Calculated properties

Formula	Symmetry	System	Functional	Remark	Result
Mg6NiAg5	Immm	-	r2SCAN meta-GGA	-	states at the Fermi level 0.33 per eV per atom
SnGe2F8	P21/c	(101) surface	r2SCAN+rVV10	-	surface energy 0.18 J/m2
Ti$_{3}$O$_{13}$P$_{3}$	P2$_{1}$/m	-	r2SCAN+U	-	mean Bader basin volume (Ti) 7.7 Å³; mean Bader basin volume (P) 2.8 Å³; mean Bader basin volume (O) 16.1 Å³
Hf7TiO16	P1	at 300 K	r2SCAN meta-GGA	-	median free path (heat carriers) 37 nm; median speed (heat carriers) 2.9 km/s; median lifetime (heat carriers) 10 ps
HgPbAg$_{2}$TeSe$_{3}$	Cm	-	r2SCAN+rVV10	-	bulk modulus 38 GPa
GaZn$_{3}$AgS$_{5}$	P1	vacancy on the zinc sublattice (V$_{Zn}$), site 1a at 0.01 0.79 0.41, in the growth that favours it most	r2SCAN with HSE06 band edges	further charges may be stable	formation energy with Fermi level at valence band top (charge +2) 1.58 eV; formation energy with Fermi level at valence band top (charge 0) 1.97 eV; formation energy with Fermi level at valence band top (charge -1) 2.60 eV; formation energy with Fermi level at valence band top (charge -2) 3.63 eV
Ru$_{3}$LaB$_{2}$	P6/mmm	-	r2SCAN meta-GGA	-	mean linear thermal expansion (1000 K) 10.6 ppm/K; mean linear thermal expansion (1300 K) 10.8 ppm/K
ScCu$_{3}$Ba$_{4}$O$_{9}$	Pm$\bar{3}$n	at 600 K	r2SCAN meta-GGA	-	frequency below which heat is carried in 100 nm grains (50%) 63 cm-1; frequency below which heat is carried in 100 nm grains (90%) 174 cm-1
wurtzite GaN	P63mc	F on N's site next to S on N's site	r2SCAN meta-GGA	-	transition level above valence band (+3/+1) 1.25 eV
Cu2Au6Al	C2/m	-	r2SCAN meta-GGA	-	reflectance (450 nm) 53 %; reflectance (550 nm) 62 %; reflectance (633 nm) 78 %; reflectance (650 nm) 81 %
Na$_{2}$KCsTe$_{2}$	P4mm	-	PET-OMat-S (machine-learned potential)	-	volume 39.0 Å³/atom
AlGa$_{2}$La$_{2}$	C2/m	-	r2SCAN meta-GGA	-	plasma frequency 1.64 eV; rms Fermi velocity 2.37 ×10⁵ m/s; resistivity times mean free path 49.6 ×10⁻¹⁶ Ω m²; lowest plasma frequency 1.37 eV; highest plasma frequency 1.90 eV; resistivity times mean free path along best axis 38.1 ×10⁻¹⁶ Ω m²
Pd$_{4}$Mn$_{3}$Ge	I4/mmm	-	r2SCAN meta-GGA	-	mean Bader basin volume (Mn) 11.3 Å³; mean Bader basin volume (Pd) 17.4 Å³; mean Bader basin volume (Ge) 14.8 Å³
CdZnMgO$_{3}$	P1	-	HSE06 hybrid DFT	-	theoretical smallest direct gap 2.500 eV
diamond-cubic Ge	Fd-3m	B on Ge's site next to Ga on Ge's site	r2SCAN meta-GGA	-	binding energy (positive if they attract) (B_Ge(-1) + Ga_Ge(-1) → B_Ge–Ga_Ge(-2)) -0.30 eV
C$_{18}$H$_{30}$O$_{24}$Zn$_{3}$	C2	-	r2SCAN+rVV10	-	volume 8.8 Å³/atom